crystal; symmetry; theory; result
MgCuAgI4 (magnesium copper silver iodide); C2; hybrid DFT (HSE06); "volume of the unit cell 510.4 Å³; number of atoms in the cell 14"
BaBi3O5Cl; Cm; hybrid DFT (HSE06); "volume of the unit cell 412.6 Å³; number of formula units Z 2"
AuTaS2 (gold tantalum sulfide); P-6m2; DFT (r2SCAN); "volume of the unit cell 74.28 Å³; number of formula units Z 1; volume per atom 18.57 Å³"
intermetallic Mg2Ag6Sn; C2/m; DFT (r2SCAN); volume of the unit cell (Z = 2) 328.0 Å³
AgBi2VO6 (silver bismuth vanadium oxide); Cm; DFT (r2SCAN); volume of the unit cell (Z = 4) 605.6 Å³
CdSnO2 (cadmium tin oxide); P4mm; rVV10; "volume of the unit cell 71.73 Å³; number of atoms in the cell 4"
Tl2As2SnS6; P-3; DFT (LDA); volume of the unit cell (11 atoms) 261.4 Å³
B3AlN2Sb2; P3m1; DFT-PBE; "volume of the unit cell 110.1 Å³; number of formula units Z 1"
intermetallic Ni2Ag3; R-3m; MACE-MPA-0 (machine-learned potential); "volume of the unit cell (hexagonal axes) 228.9 Å³; number of formula units Z 3"
VO(OH)2 (oxovanadium(IV) hydroxide); C2/c; r²SCAN+U+rVV10; "volume of the unit cell 200.2 Å³; number of atoms in the cell 24"
Ta3MoSi2 (tantalum molybdenum silicide); Fmm2; DFT-PBEsol; volume of the unit cell (24 atoms) 370.4 Å³
C6H10Br2HgN2S4; P-1; r²SCAN+D3(BJ); volume of the unit cell (50 atoms) 692.9 Å³
Ba2P2O7 (dibarium diphosphate); C2/m; DFT-PBEsol; volume of the unit cell (Z = 2) 362.3 Å³
ordered TiSi0.5Ge0.5; Pmmm; DFT (LDA); "volume of the unit cell 58.21 Å³; number of atoms in the cell 4"
BaSrMgWO6; F-43m; r²SCAN+rVV10; volume of the unit cell (40 atoms) 510.0 Å³
intermetallic YIrAl4; Cmcm; DFT (r2SCAN); "volume of the unit cell (24 atoms) 437.5 Å³; volume per atom 18.23 Å³"